First-principles data

According to vdW-DF2, a (100)-oriented surface of tetragonal In₂GeSTe₂ in #107 (slab thickness = 8.4 Å) has a CBM depth below vacuum of 4.6 eV.

According to r²SCAN+rVV10, a (010)-oriented surface of monoclinic CuMnInTe₃ in #8 (CuMnInTe₃-terminated, with CuMnInTe₃ beneath, from the bulk band edges) has a CBM depth below vacuum of 4.1 eV.

According to HSE06, a (001)-oriented surface of monoclinic Pb₂CdO₂Cl₂ in #12 (Cl-terminated, with Pb beneath, from the bulk band edges) has a CBM depth below vacuum of 3.0 eV.

According to HSE06, a (001)-oriented surface of orthorhombic Cd₃TeSe₂ in #43 (terminated by half a plane of Cd, with TeSe₂ beneath, from the bulk band edges) has a CBM depth below vacuum of 4.3 eV.

At the HSE06 level, a (110)-oriented surface of cubic Ag₃Sn₂Ge₃P₆ in #217 (Ag₂Sn₂P₂-terminated, with 2 Ag beneath, from the bulk band edges) shows a CBM depth below vacuum of 4.3 eV.

At the PBEsol level, a two-dimensional crystal of antimony trisulfide (Sb₂S₃) (+0.8% uniaxial strain along the shortest lattice vector) shows a CBM depth below vacuum of 4.3 eV.

According to HSE06, the (001) surface of RbCuO in I4/mmm (ending in RbCuO over RbCuO, from the bulk band edges) has a CBM depth below vacuum of 1.4 eV.

According to HSE06, a (100)-oriented surface of tetragonal YBiCu₂O₂S₂ in #99 (YCuOS-terminated, with BiCuOS beneath, from the bulk band edges) has a CBM depth below vacuum of 3.4 eV.